Computed values

## 4H-carborundum, Mg(Si)-Oᵢ complex
HSE06 results
binding energy for EF at the VBM (positive = bound): 1.41 eV
binding energy for EF at midgap (positive = bound): 1.12 eV
binding energy for EF at the CBM (positive = bound): -1.00 eV
binding energy for neutral defects (positive = bound): 1.81 eV

## α-quartz silicon(IV) oxide, Hf(Si)-Mg(Si) complex
HSE06 results
binding energy for Hf(Si)⁰ + Mg(Si)⁻¹ -> (Hf(Si)–Mg(Si))⁻¹ (positive = bound): 0.55 eV
binding energy for Hf(Si)⁰ + Mg(Si)⁻² -> (Hf(Si)–Mg(Si))⁻² (positive = bound): -0.05 eV

## baddeleyite-type hafnium(IV) oxide, Lu(Hf)-Si(Hf) complex
HSE06 results
remark: the host may rearrange around Lu_Hf–Si_Hf(+1)
binding energy for Fermi level at the host's own trapped hole's level (positive = bound): 0.48 eV

## ordered Hf₀.₅Zr₀.₅O₂ in Pc, No. 7, La(Zr)-Y(Hf) complex, compositionally ordered alloy
PBE0 results
binding energy for La(Zr)⁰ + Y(Hf)⁰ -> (La(Zr)–Y(Hf))⁰ (positive = bound): 0.72 eV
binding energy for La(Zr)⁻¹ + Y(Hf)⁻¹ -> (La(Zr)–Y(Hf))⁻² (positive = bound): -0.10 eV

## gallium mononitride (GaN), S(N)-Nᵢ complex
r2SCAN results
binding energy for S(N)⁺¹ + Nᵢ⁰ -> (S(N)–Nᵢ)⁺¹ (positive = bound): -0.72 eV
binding energy for S(N)⁺¹ + Nᵢ⁻¹ -> (S(N)–Nᵢ)⁰ (positive = bound): 0.69 eV

## cubic calcium difluoride, La(Ca)-Hᵢ complex
HSE06 results
remark: the host may rearrange around La_Ca–H_i(-1)
binding energy for La(Ca)⁰ + Hᵢ⁻¹ -> (La(Ca)–Hᵢ)⁻¹ (positive = bound): 0.71 eV

## β-trisilicon tetranitride in P6₃/m, No. 176, Mg(Si)-V(N) complex
HSE06 results
binding energy for EF at the VBM (positive = bound): 2.67 eV
binding energy for EF at midgap (positive = bound): 3.07 eV
binding energy for EF at the CBM (positive = bound): -1.37 eV
binding energy for neutral defects (positive = bound): 4.97 eV

## monoclinic gallium sesquioxide, Mg(Ga)-V(O) complex
r2SCAN results
binding energy for Mg(Ga)⁻¹ + V(O)⁺² -> (Mg(Ga)–V(O))⁺¹ (positive = bound): 0.82 eV
binding energy for Mg(Ga)⁻¹ + V(O)⁰ -> (Mg(Ga)–V(O))⁻¹ (positive = bound): 0.27 eV

## InGaZnO4 in P2/m, Ga on Zn's site next to Li on Zn's site, an ordered alloy
HSE06 results
binding energy for EF at the VBM (positive = bound): -0.10 eV
binding energy for EF at midgap (positive = bound): 0.45 eV
binding energy for EF at the CBM (positive = bound): 0.45 eV
binding energy for neutral defects (positive = bound): 2.84 eV

## baddeleyite (zirconium(IV) oxide), Ga(Zr)-Mg(Zr) complex
HSE06 results
binding energy for Ga(Zr)⁻¹ + Mg(Zr)⁻² -> (Ga(Zr)–Mg(Zr))⁻³ (positive = bound): -0.16 eV

## aluminium arsenide (AlAs), V(Al)-Hᵢ complex
HSE06 results
remark: v_Al–H_i can rearrange into a lower defect; v_Al can rearrange into a lower defect
binding energy for EF at midgap (positive = bound): 2.28 eV
binding energy for EF at the CBM (positive = bound): 0.53 eV
binding energy for neutral defects (positive = bound): 2.77 eV

## cubic diindium trioxide, Zn(In)-V(In) complex
HSE06 results
remark: Zn_In–v_In(-4) may not be converged
binding energy for Zn(In)⁻¹ + V(In)⁻³ -> (Zn(In)–V(In))⁻⁴ (positive = bound): -0.94 eV

## hafnon (hafnium(IV) silicate), Ti(Hf)-V(Si) complex
r2SCAN results
remark: Ti_Hf–v_Si can rearrange into a lower defect; v_Si can rearrange into a lower defect
binding energy for Ti(Hf)⁰ + V(Si)⁻¹ -> (Ti(Hf)–V(Si))⁻¹ (positive = bound): 0.72 eV
binding energy for Ti(Hf)⁰ + V(Si)⁻³ -> (Ti(Hf)–V(Si))⁻³ (positive = bound): 1.14 eV

## wurtzite ZnO in P63mc, Cl on O's site next to Na on Zn's site
r2SCAN results
remark: a level of Na_Zn may be missing
binding energy for Cl(O)⁺¹ + Na(Zn)⁻¹ -> (Cl(O)–Na(Zn))⁰ (positive = bound): 0.67 eV

## alpha-aluminum(III) oxide, C(Al)-Oᵢ complex
r2SCAN results
remark: the host may rearrange around C_Al–O_i(+3)
binding energy for C(Al)⁺² + Oᵢ⁺¹ -> (C(Al)–Oᵢ)⁺³ (positive = bound): 1.11 eV